| Crystal | Space group | System | Theory | Remark | Effective mass of electrons [m_0] |
|---|---|---|---|---|---|
| NbK2OF5 | I4 | - | r²SCAN | - | 41.00 |
| RhBiBr6 | C2 | - | r²SCAN+rVV10 | - | 1.60 |
| C17H14CuN5S | P-1 | - | r²SCAN+rVV10 | - | 3.90 |
| AmYbRa2O6 | Fm-3m | - | r²SCAN | - | 7.70 |
| CsLi2TlBr6 | P1 | - | r²SCAN+rVV10 | - | 0.76 |
| ULa2Sr3N6 | C2/m | - | r²SCAN | - | 2.30 |
| ZnCaOS | Pnma | - | r²SCAN | - | 0.32 |
| CrIrCl6 | C2 | - | r²SCAN+U+rVV10 | - | 5.40 |
| Ir4Ta2ScYSb4 | P21 | 2:2 superlattice | r²SCAN | - | 0.65 |
| LiGaO2 | Cm | - | r²SCAN, without spin-orbit coupling, over all directions | - | 0.59 |
| AlBaLiF6 | P21/c | - | r²SCAN | - | 0.59 |
| MnPdAsO6 | C2/c | - | r²SCAN+U | - | 1.40 |
| Ga2GeTe | I-42d | - | HSE06 with spin-orbit coupling where it matters, over all directions | - | 0.07 |
| Cu2La2Ba2Se3S3 | Pm | - | GGA-PBEsol | - | 0.60 |
| NiPt2Zr3Ge3 | P3m1 | (11-20) biaxial strain, ε = -1% | r²SCAN+SOC | doubtful | 1.24 |
| FeYBa2O6 | Fm-3m | - | r²SCAN+U | - | 0.60 |
| Sn2SSeTe2 | P2 | - | GGA-PBEsol | - | 0.10 |
| C14H16N2O3S | Pc | - | r²SCAN+rVV10 | - | 7.70 |
| RbIBr2 | P63/mmc | - | GGA-PBEsol | - | 0.82 |
| ScY2Tl3S6 | C2/m | - | r²SCAN+rVV10 | - | 0.95 |
| Cs3AsS4 | I-43m | - | r²SCAN | doubtful | 0.74 |
| CuAgBrCl2 | P-1 | - | r²SCAN+rVV10 | - | 16.00 |
| KBeAs | P-6m2 | - | HLE16 | - | 0.62 |
| Pb4SSeTe2 | Pm | - | DFT-LDA | doubtful | 0.28 |
| Ba2B4Se13 | P21/c | - | r²SCAN | - | 1.40 |
| Ga2ZnTe2Se2 | C2 | - | rSCAN | - | 0.22 |